First-principles data

Task: estimate the r²SCAN result for B7As2Sb5 (space group R3m).
Answer: lowest optical phonon at the zone centre (negative if imaginary) 56.41 cm⁻¹